First-principles data

With a photodiode's simulation (drift-diffusion, with HSE06's gap and carriers and r2SCAN+rVV10's spectrum), we obtain for zinc blende BeTe a bandwidth-efficiency product of 0.00 GHz and a photodiode quantum efficiency (QE) at 940 nm of 0.00 %.
Calculations on K2CuCl2F2 in Cmce with HSE06 yield a computed electronic band gap of 3.89 eV.
With r2SCAN + spin-orbit coupling, we obtain for holes in Zn₂(HPO₃)₂·5H₂O in P1̄ (remark: The holes are so heavy that they may hop rather than move in bands, which the calculation assumes) a maximum power factor per unit relaxation time (PF/τ) at 300 K of 3.1 ×10¹⁰ W/(m K² s), a maximum power factor per unit relaxation time (PF/τ) at 600 K of 3.3 ×10¹⁰ W/(m K² s) and a maximum power factor per unit relaxation time (PF/τ) at 900 K of 3.2 ×10¹⁰ W/(m K² s).
Calculations on electrons in cubic perovskite BaTiO₃ with r2SCAN + spin-orbit coupling yield a thermopower S with 1e+18 carriers/cm³ at 900 K of -765 μV K⁻¹, a thermopower S with 1e+19 carriers/cm³ at 900 K of -567 μV K⁻¹, a thermopower S with 1e+20 carriers/cm³ at 900 K of -369 μV K⁻¹ and a thermopower S with 1e+21 carriers/cm³ at 900 K of -179 μV K⁻¹.
With r²SCAN, we obtain for Mo₃Rh₄ in Immm a Mo 4d projected DOS at the Fermi level (states/eV per Mo atom) of 0.87 and a Rh 4d projected DOS at the Fermi level (states/eV per Rh atom) of 0.57.
With RPA@r2SCAN, we obtain for half-Heusler LiZnAs in F4̄3m an E_form of -0.62 eV per atom.
Calculations on Cs₃VO₃(O₂) in P2₁2₁2₁ with r²SCAN yield a bulk modulus of 27 GPa.
Calculations on a defect pair of substitutional Sn on the In site and an As vacancy defect in CuAu-type InGaAs₂ (chemically ordered alloy) with HSE06 yield a metastable (+1/0) level relative to the valence band maximum of 0.39 eV and a metastable (+1/0) level's depth below the conduction band minimum of 0.23 eV.
Calculations on RbKAuI in R3m with r2SCAN+rVV10 yield an energy above the convex hull of 98 meV/atom, a cohesive energy Ec of 2.65 eV per atom, a calculated density of 4.46 g cm⁻³ and a formation energy with SOC of -0.851 eV per atom.
With r²SCAN, we obtain for SrRh₂Zn₂B in P4/mmm a Sr 4d projected DOS at the Fermi level (states/eV per Sr atom) of 0.87, a Rh 4d projected DOS at the Fermi level (states/eV per Rh atom) of 0.28, a Zn 3d projected DOS at the Fermi level (states/eV per Zn atom) of 0.009 and a B 2p projected DOS at the Fermi level (states/eV per B atom) of 0.29.
With r²SCAN, we obtain for Fe₁₃Ga₃ in Amm2 an E_form of -0.08 eV per atom.
With r²SCAN, we obtain for Ti6GaP2 in P-62m a spectral width of the indefinite-permittivity range of 0.00 eV and an interband ε2 averaged over 800–2500 nm of 38.